First-principles data

r2SCAN+rVV10 run on Hf2Se6Ta (C2/m, no. 12) finished: mean Bader basin volume (Hf) = 12.9 Å³, mean Bader basin volume (Ta) = 13.7 Å³, mean Bader basin volume (Se) = 30.3 Å³
r2SCAN+rVV10 run on zirconium ditelluride (ZrTe2) (R-3m, no. 166) finished: mean Bader basin volume (Zr) = 15.0 Å³, mean Bader basin volume (Te) = 40.6 Å³
r2SCAN+rVV10 run on Sb3SeY4 (Cmmm, no. 65) finished: mean Bader basin volume (Y) = 16.7 Å³, mean Bader basin volume (Sb) = 41.2 Å³, mean Bader basin volume (Se) = 34.8 Å³
r2SCAN+rVV10 run on Np3Rb3S8Zr (R-3m, no. 166) finished: mean Bader basin volume (Rb) = 28.0 Å³, mean Bader basin volume (Np) = 21.2 Å³, mean Bader basin volume (Zr) = 13.0 Å³, mean Bader basin volume (S) = 32.5 Å³
r2SCAN meta-GGA run on Ag2AlY6 (Immm, no. 71) finished: mean Bader basin volume (Y) = 23.0 Å³, mean Bader basin volume (Ag) = 33.3 Å³, mean Bader basin volume (Al) = 43.5 Å³
r2SCAN meta-GGA run on AlCu2InSe4 (I-42m, no. 121) finished: mean Bader basin volume (Cu) = 15.4 Å³, mean Bader basin volume (In) = 20.8 Å³, mean Bader basin volume (Al) = 6.6 Å³, mean Bader basin volume (Se) = 31.5 Å³
r2SCAN meta-GGA run on La3Pt7Cu2 (R-3m) finished: mean Bader basin volume (La) = 19.9 Å³, mean Bader basin volume (Pt) = 20.0 Å³, mean Bader basin volume (Cu) = 12.2 Å³
r2SCAN meta-GGA run on Ba6ON2F3 (C2/m) finished: mean Bader basin volume (Ba) = 27.0 Å³, mean Bader basin volume (O) = 17.0 Å³, mean Bader basin volume (N) = 19.9 Å³, mean Bader basin volume (F) = 16.0 Å³
r2SCAN meta-GGA run on Sn2Ti3V3 (Pmm2, no. 25) finished: mean Bader basin volume (Ti) = 12.8 Å³, mean Bader basin volume (V) = 15.0 Å³, mean Bader basin volume (Sn) = 25.9 Å³
r2SCAN+U run on AgCu4O12P3 (C2/c, no. 15) finished: mean Bader basin volume (Ag) = 18.1 Å³, mean Bader basin volume (Cu) = 10.3 Å³, mean Bader basin volume (P) = 2.8 Å³, mean Bader basin volume (O) = 13.2 Å³
r2SCAN meta-GGA run on AgGeSe4Sn2 (P2/m, no. 10) finished: mean Bader basin volume (Ag) = 19.6 Å³, mean Bader basin volume (Sn) = 21.7 Å³, mean Bader basin volume (Ge) = 18.2 Å³, mean Bader basin volume (Se) = 27.4 Å³
r2SCAN+rVV10 run on AmAuBr6 (C2/m, no. 12) finished: mean Bader basin volume (Au) = 20.6 Å³, mean Bader basin volume (Am) = 21.2 Å³, mean Bader basin volume (Br) = 35.6 Å³
r2SCAN meta-GGA run on CePb7Y2 (Cmmm, no. 65) finished: mean Bader basin volume (Ce) = 22.9 Å³, mean Bader basin volume (Y) = 18.9 Å³, mean Bader basin volume (Pb) = 32.5 Å³
r2SCAN+rVV10 run on C16H30N2NiO10 (P-1, no. 2) finished: mean Bader basin volume (N) = 8.3 Å³, mean Bader basin volume (H) = 5.4 Å³, mean Bader basin volume (Ni) = 8.9 Å³, mean Bader basin volume (C) = 7.6 Å³, mean Bader basin volume (O) = 15.7 Å³
r2SCAN meta-GGA run on Ca2PtAl4Ge2 (I4/mmm) finished: mean Bader basin volume (Ca) = 14.8 Å³, mean Bader basin volume (Pt) = 41.0 Å³, mean Bader basin volume (Al) = 8.3 Å³, mean Bader basin volume (Ge) = 37.9 Å³
r2SCAN+U run on NiTa2Te2O10 (P-1) finished: mean Bader basin volume (Ni) = 9.2 Å³, mean Bader basin volume (Ta) = 9.3 Å³, mean Bader basin volume (Te) = 16.2 Å³, mean Bader basin volume (O) = 12.9 Å³
r2SCAN+rVV10 run on Ba2Ge2OSc2 (I4/mmm, no. 139) finished: mean Bader basin volume (Ba) = 30.0 Å³, mean Bader basin volume (Sc) = 11.4 Å³, mean Bader basin volume (Ge) = 37.4 Å³, mean Bader basin volume (O) = 13.7 Å³
r2SCAN+U run on Ba2CaO14Si4V2 (P1, no. 1) finished: mean Bader basin volume (Ba) = 24.7 Å³, mean Bader basin volume (Ca) = 12.2 Å³, mean Bader basin volume (V) = 9.0 Å³, mean Bader basin volume (Si) = 2.8 Å³, mean Bader basin volume (O) = 16.1 Å³
r2SCAN+U run on CrF8K2Rb (P2/m, no. 10) finished: mean Bader basin volume (Rb) = 28.4 Å³, mean Bader basin volume (K) = 17.6 Å³, mean Bader basin volume (Cr) = 6.3 Å³, mean Bader basin volume (F) = 15.5 Å³
r2SCAN+rVV10 run on SiTe2 (P21/c) finished: mean Bader basin volume (Si) = 15.9 Å³, mean Bader basin volume (Te) = 42.9 Å³
r2SCAN meta-GGA run on Al2NiTm (Cmcm, no. 63) finished: mean Bader basin volume (Tm) = 16.0 Å³, mean Bader basin volume (Ni) = 26.2 Å³, mean Bader basin volume (Al) = 13.0 Å³
r2SCAN+rVV10 run on C12H10Cl2CuN2O5 (P-1, no. 2) finished: mean Bader basin volume (N) = 12.7 Å³, mean Bader basin volume (H) = 4.0 Å³, mean Bader basin volume (Cu) = 11.5 Å³, mean Bader basin volume (C) = 8.8 Å³, mean Bader basin volume (O) = 17.1 Å³, mean Bader basin volume (Cl) = 29.1 Å³
r2SCAN+rVV10 run on InSe6Y3 (Cmc21, no. 36) finished: mean Bader basin volume (Y) = 15.5 Å³, mean Bader basin volume (In) = 20.8 Å³, mean Bader basin volume (Se) = 33.0 Å³
r2SCAN meta-GGA run on Na3Ir(NO2)6 (R-3m) finished: mean Bader basin volume (Na) = 8.5 Å³, mean Bader basin volume (Ir) = 13.7 Å³, mean Bader basin volume (N) = 7.4 Å³, mean Bader basin volume (O) = 15.3 Å³
r2SCAN meta-GGA run on Ti4AuInN2 (P-6m2) finished: mean Bader basin volume (Ti) = 9.9 Å³, mean Bader basin volume (Au) = 23.6 Å³, mean Bader basin volume (In) = 24.4 Å³, mean Bader basin volume (N) = 11.7 Å³
r2SCAN+rVV10 run on Tl3CmCl6 (P21/c) finished: mean Bader basin volume (Tl) = 31.3 Å³, mean Bader basin volume (Cm) = 19.0 Å³, mean Bader basin volume (Cl) = 32.8 Å³
r2SCAN meta-GGA run on Mg3Pd2 (R-3) finished: mean Bader basin volume (Mg) = 7.0 Å³, mean Bader basin volume (Pd) = 34.4 Å³
r2SCAN meta-GGA run on AlCN2Ti4 (P63/mmc, no. 194) finished: mean Bader basin volume (Ti) = 8.9 Å³, mean Bader basin volume (Al) = 21.0 Å³, mean Bader basin volume (C) = 12.1 Å³, mean Bader basin volume (N) = 11.3 Å³
r2SCAN meta-GGA run on lanthanum copper oxysulfide (LaCuOS) (P4/nmm, no. 129) finished: mean Bader basin volume (La) = 19.0 Å³, mean Bader basin volume (Cu) = 12.8 Å³, mean Bader basin volume (O) = 12.8 Å³, mean Bader basin volume (S) = 23.0 Å³
r2SCAN+rVV10 run on Ag3Cl6I2Ir (C2/m, no. 12) finished: mean Bader basin volume (Ag) = 19.2 Å³, mean Bader basin volume (Ir) = 14.3 Å³, mean Bader basin volume (I) = 37.3 Å³, mean Bader basin volume (Cl) = 24.9 Å³
r2SCAN+rVV10 run on AgPSe2 (P212121) finished: mean Bader basin volume (Ag) = 24.8 Å³, mean Bader basin volume (P) = 19.0 Å³, mean Bader basin volume (Se) = 29.1 Å³
r2SCAN+rVV10 run on BEuRu (P4/nmm, no. 129) finished: mean Bader basin volume (Eu) = 30.8 Å³, mean Bader basin volume (Ru) = 17.5 Å³, mean Bader basin volume (B) = 12.6 Å³